Computed values

When an Al3Ag/a-HfSiO4 stack is calculated with DFT-r2SCAN (remark: a learned potential made the glass), the work function of the separated electrode is 4.170 eV and the unrelaxed W_sep is 1.104 J/m^2. We ran DFT-r2SCAN on Eu1 O6 Sb1 Sn1 [#149] and found that its vibrational Helmholtz free energy at 50 K is 67 meV atom⁻¹, its vibrational Helmholtz free energy at 100 K is 65 meV atom⁻¹, its vibrational Helmholtz free energy at 200 K is 56 meV atom⁻¹, its vibrational Helmholtz free energy at 298 K is 39 meV atom⁻¹, its vibrational Helmholtz free energy at 600 K is -47 meV atom⁻¹ and its vibrational Helmholtz free energy at 1000 K is -217 meV atom⁻¹.